Simulation summary

formula & space group & functional & result \\
\hline
In$_{3}$Cu$_{2}$Ca & Cmcm, no. 63 & r²SCAN & V$_{zz}$ at the Ca nucleus 1.53 ×10²¹ V/m²; EFG asymmetry parameter η at the Ca site 0.57; Ca quadrupolar coupling constant C$_{Q}$ (absolute value) 1.51 MHz; position of the highest-frequency peak in the calcium NQR spectrum 0.312 MHz; V$_{zz}$ at the Cu nucleus -1.54 ×10²¹ V/m²; EFG asymmetry parameter η at the Cu site 0.44 \\
Pt$_{2}$FeMn & Cmmm, no. 65 & r²SCAN & V$_{zz}$ at the Mn nucleus -2.58 ×10²¹ V/m²; EFG asymmetry parameter η at the Mn site 0.02; Mn quadrupolar coupling constant C$_{Q}$ (absolute value) 20.6 MHz; position of the highest-frequency peak in the manganese NQR spectrum 6.17 MHz; V$_{zz}$ at the Fe nucleus -0.57 ×10²¹ V/m² \\
Nb$_{3}$CuO$_{8}$ & P2$_{1}$/c, no. 14 & r²SCAN & V$_{zz}$ at the Cu nucleus -0.69 ×10²¹ V/m²; EFG asymmetry parameter η at the Cu site 0.38; Cu quadrupolar coupling constant C$_{Q}$ (absolute value) 3.65 MHz; position of the highest-frequency peak in the copper NQR spectrum 1.87 MHz \\
Ca2BiH & P4/nmm & r²SCAN & V$_{zz}$ at the Bi nucleus 0.95 ×10²¹ V/m²; EFG asymmetry parameter η at the Bi site 0.00; Bi quadrupolar coupling constant C$_{Q}$ (absolute value) 9.65 MHz; position of the highest-frequency peak in the bismuth NQR spectrum 1.61 MHz; V$_{zz}$ at the H nucleus -0.012 ×10²¹ V/m²; EFG asymmetry parameter η at the H site 0.00 \\
CaSrAt$_{4}$ & P2/m, no. 10 & r²SCAN+rVV10 & V$_{zz}$ at the Sr nucleus -0.80 ×10²¹ V/m²; EFG asymmetry parameter η at the Sr site 0.39; Sr quadrupolar coupling constant C$_{Q}$ (absolute value) 5.87 MHz; position of the highest-frequency peak in the strontium NQR spectrum 0.966 MHz; V$_{zz}$ at the Ca nucleus 0.22 ×10²¹ V/m²; EFG asymmetry parameter η at the Ca site 0.47 \\
AgPd$_{5}$Ge$_{2}$ & Immm, no. 71 & r²SCAN & V$_{zz}$ at the Ag nucleus 3.22 ×10²¹ V/m²; EFG asymmetry parameter η at the Ag site 0.21; V$_{zz}$ at the Ge nucleus 12.4 ×10²¹ V/m²; EFG asymmetry parameter η at the Ge site 0.37; Ge quadrupolar coupling constant C$_{Q}$ (absolute value) 58.7 MHz; position of the highest-frequency peak in the germanium NQR spectrum 9.67 MHz \\
GaCuCa & Imm2, no. 44 & r²SCAN & V$_{zz}$ at the Cu nucleus 3.68 ×10²¹ V/m²; EFG asymmetry parameter η at the Cu site 0.46; Cu quadrupolar coupling constant C$_{Q}$ (absolute value) 19.6 MHz; position of the highest-frequency peak in the copper NQR spectrum 10.1 MHz; V$_{zz}$ at the Ga nucleus 1.62 ×10²¹ V/m²; EFG asymmetry parameter η at the Ga site 0.96 \\
AlFe$_{6}$Sc$_{12}$ & Im-3, no. 204 & r²SCAN & V$_{zz}$ at the Al nucleus 0.00 ×10²¹ V/m² \\